Calculated properties

Calculations on o-HfO₂ (space group Pca2₁, no. 29) with DFT (PBEsol) yield a unit cell volume (Z = 4) of 132.2 Å³.
With DFT (r2SCAN), we obtain for InBa₂AgO₄ (space group P4/mmm, no. 123) a unit cell volume of 148.7 Å³ and a number of formula units Z of 1.
With PBE+D3, we obtain for CdTbCsSe₃ (space group Cmcm, no. 63) a unit cell volume of 744.0 Å³ and a number of atoms in the cell of 24.
Calculations on beta-K₂SO₄ with rev-vdW-DF2 yield a unit cell volume of 430.1 Å³ and a number of formula units Z of 4.